DFT results

When langasite-type Ba3Zn3(TeO6)(PO4)2 is calculated with r2SCAN meta-GGA, the enthalpy of formation is -2.43 eV per atom.

When gamma-Ag2WO4 (Fd-3m) is calculated with revPBE, the enthalpy of formation is -1.17 eV per atom. In experiments on Ag2WO4 (phase not stated), the formation enthalpy is -221.2 kcal/mol (298 K).

We ran r2SCAN meta-GGA on SrCuSi2 (Cmcm, No. 63) and found that its enthalpy of formation is -0.38 eV per atom.

When Mn2Zr3Se8 (C2/m, No. 12) is calculated with r2SCAN+rVV10, the enthalpy of formation is -1.32 eV per atom.

When Sr2Bi4Sb (Fmmm) is calculated with r2SCAN+rVV10, the enthalpy of formation is -0.54 eV per atom.

We ran r2SCAN+rVV10 on Ca2PdGa (R3m) and found that its enthalpy of formation is -0.55 eV per atom.

When Ag3AlGe2 (P3) is calculated with r2SCAN meta-GGA, the enthalpy of formation is 0.05 eV per atom.

We ran r2SCAN meta-GGA on InHfS2 (R-3m, No. 166) and found that its enthalpy of formation is -1.30 eV per atom.

When TeSe2 (R-3m, No. 166) is calculated with HSE06+D3(BJ) (remark: doubtful: it includes the strain energy of another functional's geometry), the enthalpy of formation is 0.06 eV per atom.

We ran r2SCAN meta-GGA on LaNiGa2 (R-3m) and found that its enthalpy of formation is -0.61 eV per atom.

When Mg3Au2Ga2 (Cmmm) is calculated with r2SCAN meta-GGA, the enthalpy of formation is -0.33 eV per atom.

When PtNiGeSi (Pmc2_1, No. 26) is calculated with DFT (PBEsol), the enthalpy of formation is -0.52 eV per atom.

We ran DFT (PBEsol) on Co3Ni (Pmmn, No. 59) and found that its enthalpy of formation is -0.02 eV per atom.

When Ta2MnRu (Fm-3m) is calculated with DFT-LDA, the enthalpy of formation is -0.24 eV per atom.

We ran r2SCAN+rVV10 on TaHf2MoCo2 (Fmm2) and found that its enthalpy of formation is -0.13 eV per atom.

When C15b MgYNi4 is calculated with r2SCAN meta-GGA, the enthalpy of formation is -0.35 eV per atom.